DFT results

| formula | symmetry | functional | result |
|---|---|---|---|
| orthorhombic Sn2Al2Ba | Pnma | r2SCAN meta-GGA | volume of the conventional unit cell (Z = 4) 581.8 Å³ |
| rock-salt PbSe | - | r2SCAN+D3 | volume of the conventional unit cell (8 atoms) 231.5 Å³ |
| hexagonal AgBaP | P6_3/mmc | DFT (PBEsol) | volume of the conventional unit cell (6 atoms) 150.2 Å³ |
| monoclinic Ge6SiC5 | Cm | DFT (PBEsol) | volume of the conventional unit cell (24 atoms) 317.1 Å³; volume per atom 13.21 Å³ |
| orthorhombic Zn3Sb2P4 | Pna2_1 | r2SCAN+rVV10 | volume of the conventional unit cell (36 atoms) 816.8 Å³; volume per atom 22.69 Å³ |
| tetragonal SnCu2Ni | P4/mmm | r2SCAN meta-GGA | volume of the conventional unit cell 53.90 Å³; number of atoms in the cell 4 |
| orthorhombic In2Ag9Sr3 | Immm | r2SCAN meta-GGA | volume of the conventional unit cell 656.3 Å³; number of formula units Z 2 |
| orthorhombic CaSrAsI | Pmm2 | PET-OMat-S (machine-learned potential) | volume of the conventional unit cell (4 atoms) 181.9 Å³ |
| rhombohedral ordered In0.25Ga0.75P | R3m | PET-MAD-S 1.6 (machine-learned potential) | volume of the conventional unit cell (hexagonal axes) 517.6 Å³; number of atoms in the cell 24 |
| cubic SrF2 | - | RPBE | volume of the conventional unit cell (12 atoms) 213.8 Å³; volume per atom 17.82 Å³ |
| orthorhombic HgO | - | BEEF-vdW | volume of the conventional unit cell (8 atoms) 146.3 Å³ |
| rhombohedral HfSrO3 | R3m | DFT (PBEsol) | volume of the conventional unit cell (hexagonal axes) 206.3 Å³; number of atoms in the cell 15; volume per atom 13.75 Å³ |
| C2H8BrN | C2/c | r2SCAN+rVV10 | volume of the conventional unit cell 969.6 Å³; number of atoms in the cell 96 |
| tetragonal CaC2 | P4_2/mnm | DFT-LDA | volume of the conventional unit cell (Z = 2) 97.27 Å³ |
| tetragonal Rb2SrO4He | I-42d | r2SCAN meta-GGA | volume of the conventional unit cell (Z = 4) 550.7 Å³ |
| zircon-type YAsO4 | - | rev-vdW-DF2 | volume of the conventional unit cell 317.0 Å³; number of formula units Z 4 |